DFT results

Mg2ZnF6 in Cmmm, temperature: 300; r²SCAN; c-axis κ_lat at 300 K from first-principles Boltzmann transport (r²SCAN) 13.52 W/mK
ZnO (0001) covered by NbB2; r²SCAN; interfacial energy γ -0.95 J/m²
TaNb2VIr4Ge4 in I-42m; r2SCAN with the gap of HSE06, with independent particles; k (film, λ = 365 nm) 2.56; real part of the film's complex refractive index at 365 nm 3.91
SiSSe in Ima2, under 4 GPa pressure; G0W0+BSE; ground-state direct-exciton binding energy 0.424 eV; real part of the complex refractive index at 589 nm with excitonic effects 2.382
PbSi4C7 in Amm2; rev-vdW-DF2; ΔHf 1.1 eV per atom
CuMgNi2O4 in I4/mcm; HSE06; theoretical lowest direct bandgap 2.87 eV; mass density 6.04 g cm⁻³; energy relative to competing phases 32 meV atom⁻¹
AgNiTe in P4/nmm; r²SCAN; silver 4d density of states at the Fermi energy per eV per silver atom 0.077; nickel 3d density of states at the Fermi energy per eV per nickel atom 0.83; tellurium 5s density of states at the Fermi energy per eV per tellurium atom 0.024; tellurium 5p density of states at the Fermi energy per eV per tellurium atom 0.51
CoPtCu5 in R3m; MACE-MPA-0 (machine-learned potential) (remark: without LO-TO splitting); ω_max(Γ) 236 1/cm
Pt3Cu2 in R-3m; r²SCAN; modulus of rigidity 77.5 GPa; E-modulus 209 GPa; Poisson's coefficient ν 0.35; mass density 16.9 g cm⁻³; bulk modulus of elasticity 227 GPa; universal anisotropy factor AU 0.93
Ba2ZnO3 in C2/c, holes; HSE06+SOC; maximum S²σ/τ at 300 K 14 ×10¹⁰ W/(m K² s); maximum S²σ/τ at 600 K 20 ×10¹⁰ W/(m K² s); maximum S²σ/τ at 900 K 21 ×10¹⁰ W/(m K² s)
SrPdIrO6 in P-31c; r²SCAN; C11 199 GPa; C12 105 GPa; C13 68.3 GPa; C33 108 GPa; C44 42.1 GPa; C15 13.0 GPa
W in Ibam; r²SCAN; density of electronic states g(E) within roughly 0.2 eV on either side of the Fermi level 0.910 states/eV per atom
BaH(OH) in P4/nmm; r2SCAN shifted to the HSE06 gap; long-wavelength refractive index 1.85; clamped-ion dielectric permittivity ε(∞) 3.43; refractive index at a wavelength of 589 nm 1.90; birefringence Δn at long wavelengths 0.022; birefringence at 589 nm 0.024; Abbe number 27
LaYRh2 in Pm; HSE12+SOC; density of electronic states g(E) within roughly 0.4 eV on either side of the Fermi level 0.288 states/eV per atom; excess enthalpy over a mechanical mixture of Cmcm LaRh and Cmcm YRh 8.846 meV atom⁻¹
MoCr2Si6 in C222, electron transport; r2SCAN+SOC (remark: The undoped crystal's own electrons and holes change the coefficient by 10 μV/K or more up to 10¹⁹ per cm³ at 600 K and up to 10²⁰ at 900 K, and the second set's often at heavier doping and lower temperature too. Those values, of which some even have their sign reversed, hang on the gap, and on giving electrons and holes the same relaxation time. HSE06 gives these bands a gap of 1.10 eV); maximum S²σ/τ at 300 K 10 ×10¹⁰ W/(m K² s); maximum S²σ/τ at 600 K 27 ×10¹⁰ W/(m K² s); maximum S²σ/τ at 900 K 43 ×10¹⁰ W/(m K² s)
InGa5Sn in P4/mmm; r²SCAN; energy width ΔE of the hyperbolic window 0.00 eV; average interband contribution to Im(ε) in the 800–2500 nm range 89
HfSn3O8 in P-4m2; HSE06; theoretical smallest valence-to-conduction band gap at the same k-point 4.219 eV
Sr2NBr in R-3m; r2SCAN+SOC; r2SCAN gap with SOC 2.26 eV
Ca2RhP in R3m; r2SCAN+rVV10; ħω_p (intraband, unscreened) 4.05 eV; lowest bare plasma energy over all polarisations 1.09 eV; lowest bulk plasmon energy 3.73 eV; above-plasmon transparency window width 0.00 eV; plasmonic quality factor −ε1/ε2 at 633 nm 0.50; solar absorptivity of the opaque material 43 %
Fr4VS4 in P42/nmc; r2SCAN+rVV10; magnetization 0.035 T
Li5Fe5Si7O24 in P1; r2SCAN+U; band-gap shift per unit pressure -24.1 meV/GPa; theoretical derivative of the band gap with respect to ln V 1.30 eV; theoretical direct band gap deformation potential ∂Eg,dir/∂ln V 1.08 eV; volume scaling exponent of the magnetic moment 0.03; bulk modulus of elasticity 54.0 GPa
Mg7(HAsO4)4(AsO4)2 in P-1; r²SCAN; band-gap shift per unit pressure 44.1 meV/GPa; theoretical derivative of the band gap with respect to ln V -4.13 eV; theoretical direct band gap deformation potential ∂Eg,dir/∂ln V -4.47 eV; bulk modulus of elasticity 93.6 GPa
PdPtB in Pmn21; r²SCAN; R(450 nm) 46 %; R(550 nm) 50 %; R(633 nm) 48 %; R(650 nm) 48 %
Nb4PtC2 in Cmcm; r²SCAN; CIE 1976 lightness 78; CIELAB a* (+ red, − green) 3; b* 4; chroma C* 5
Y3NiTe in C2/m; r2SCAN+rVV10; 5p-projected electron count per Te site in the occupied bands 4.5; barycentre of the filled part of the Te 5p band referenced to the Fermi energy -4.12 eV
Hf2ON2 in I4/mmm, F on O's site, in the growth that favours it most; r2SCAN with HSE06 band edges; formation energy at the VBM for charge state +1 -1.39 eV; formation energy at the VBM for charge state 0 1.60 eV; formation energy at the VBM for charge state -1 5.12 eV
SrAgSF in P4/nmm; AFQMC on cohesion (with the RPA's size correction); auxiliary-field QMC cohesive energy E_coh 4.327 eV per atom; proportion of the cohesion energy arising from correlation effects 33 %
La2RuRh3P4 in P-4m2; r²SCAN (remark: metallic, and in good metals electrons carry most of the heat); B/G ratio 1.91; vl 5.86 km/s; transverse elastic wave velocity vt 3.25 km/s; vm 3.62 km/s; θD 420 K; minimal lattice thermal conductivity (k_min) 1.0 W/mK
amorphous HfAl2O5, Nb on Hf's site, mean over sites, Fermi level at the valence band's top, against bcc Nb and hcp Hf; r²SCAN (remark: the same calculation in HSE06 failed its lab check; a learned potential made the glass); formation energy of the +1 charge state 0.37 eV; formation energy of the 0 charge state 3.27 eV; formation energy of the -1 charge state 7.05 eV
PtSnS4 in C2/m; r2SCAN+rVV10 and r2SCAN; Frohlich constant for electrons 0.588; electron polaron binding energy 16 meV; conduction-band polaron mass 0.72 m_e; mean energy of the longitudinal polar phonons 27 meV
Zr2MnPd9 in P4/mmm; r²SCAN; 4d-projected electron count per Zr site in the occupied bands 2.8; barycentre of the filled part of the Zr 4d band referenced to the Fermi energy -3.12 eV; 3d-projected electron count per Mn site in the occupied bands 5.4; barycentre of the filled part of the Mn 3d band referenced to the Fermi energy -2.98 eV; 4d-projected electron count per Pd site in the occupied bands 9.3; barycentre of the filled part of the Pd 4d band referenced to the Fermi energy -2.93 eV
Bi2O(PO4) in C2/c; r²SCAN; hole mass mh at 4 degrees from [101] 0.68 m_e; mh* along b 2.6 m_e; hole effective mass along [10−1] 5.0 m_e